DFT results

GaAl$_{4}$N$_{2}$As$_{3}$ in I$\bar{4}$m2, tetragonal / SG4 / cell volume (Z = 2): 333.1 Å³
K$_{2}$Cr$_{5}$S$_{8}$ in R$\bar{3}$m, rhombohedral / PBE / cell volume (hexagonal axes, 45 atoms): 951.3 Å³
Ag2HgGeSe4 in I-42m / r²SCAN / cell volume: 425.6 Å³ / number of formula units Z: 2 / volume per atom: 26.60 Å³
Al2SnSiO7 in Cm / r²SCAN / cell volume (22 atoms): 245.1 Å³
GaAlBSb$_{3}$ in P3m1, trigonal / PBE / cell volume (12 atoms): 313.0 Å³
U$_{2}$TiC$_{2}$ in C2/m, monoclinic / r²SCAN / cell volume: 272.0 Å³ / number of atoms in the cell: 20
L12 NaPb$_{3}$ / PBEsol / cell volume: 114.0 Å³ / number of formula units Z: 1
Li$_{2}$Pd$_{2}$H in Cmce, orthorhombic / PBEsol / cell volume (20 atoms): 220.6 Å³
Cd$_{3}$S$_{2}$O in Cc, monoclinic / r²SCAN / cell volume: 524.0 Å³ / number of atoms in the cell: 24 / volume per atom: 21.83 Å³
NbW2MoSe8 in Pmm2 / PBE+D3(BJ) / cell volume (12 atoms): 240.9 Å³
NiFeSb$_{2}$O$_{8}$ in Cmmm, orthorhombic / PBEsol / cell volume: 251.7 Å³ / number of atoms in the cell: 24 / volume per atom: 10.49 Å³
AlNaCs2Cl6 in No. 225 / PBEsol / cell volume: 1063 Å³ / number of atoms in the cell: 40
ordered Cd$_{0.6}$Hg$_{0.4}$S$_{0.2}$Te$_{0.8}$ in R3m, rhombohedral / Stillinger-Weber (force field) / cell volume (hexagonal axes, 30 atoms): 957.2 Å³ / volume per atom: 31.91 Å³
vacancy-ordered double perovskite Rb$_{2}$SnCl$_{6}$ / SevenNet-0 (machine-learned potential) / cell volume: 1147 Å³ / number of formula units Z: 4
HfW$_{4}$C$_{5}$ in R$\bar{3}$m, rhombohedral / PET-OMat-S (machine-learned potential) / cell volume (hexagonal axes, Z = 3): 326.6 Å³ / volume per atom: 10.89 Å³
Mg$_{2}$C$_{3}$ in C2/m, monoclinic / r²SCAN / cell volume: 108.4 Å³ / number of formula units Z: 2
SrCa$_{2}$Zn$_{3}$Pb$_{3}$ in P3m1, trigonal / r²SCAN / cell volume: 240.1 Å³ / number of atoms in the cell: 9
MgGa2GeN4 in I-4 / PET-MAD-S 1.6 (machine-learned potential) / cell volume: 184.4 Å³ / number of atoms in the cell: 16
Nb$_{3}$CN$_{2}$ in P$\bar{6}$m2, hexagonal / LDA / cell volume: 64.37 Å³ / number of atoms in the cell: 6
PaMn$_{2}$ in P6$_{3}$/mmc, hexagonal / r²SCAN / cell volume: 205.9 Å³ / number of atoms in the cell: 12 / volume per atom: 17.16 Å³
2H-AlP / GFN1-xTB (tight binding) / cell volume: 86.03 Å³ / number of formula units Z: 2
CoPt$_{2}$ in P$\bar{6}$2m, hexagonal / r²SCAN / cell volume: 127.2 Å³ / number of atoms in the cell: 9
TiFeCo$_{2}$Al$_{2}$ in Imm2, orthorhombic / r²SCAN / cell volume (24 atoms): 282.2 Å³ / volume per atom: 11.76 Å³
Sr2Co2O5 in Ima2 / r²SCAN+rVV10 / cell volume: 472.7 Å³ / number of formula units Z: 4